Simulation summary

Within r2SCAN meta-GGA, HfPd (space group Pm-3m) is found to have an absorption of a small sphere in water (400 to 700 nm) of 35 μm²/μm³ and an absorption of a small sphere in water (700 to 1350 nm) of 4.6 μm²/μm³. Within r2SCAN with HSE06 band edges, an Al-on-Cu antisite defect (Al_{Cu}) in CuAl3P2Se2 (space group P-4m2) (optimal growth conditions for forming the defect) (remark: further charges may be stable) is found to have a formation energy with Fermi level in mid gap of 1.24 eV. SnPb3Ge4 (space group P3m1) was studied in PET-MAD-S 1.6 (machine-learned potential), where its elastic constant C44 equals 16.92 GPa, its Poisson's ratio (Hill average) equals 0.325, its longitudinal speed of sound in a polycrystal equals 3.144 km/s, its transverse speed of sound in a polycrystal equals 1.601 km/s and its elastic Debye temperature equals 169.6 K. GeOsSe (space group Pmn21) was studied in r2SCAN+rVV10, where its volume equals 17.3 Å³ per atom.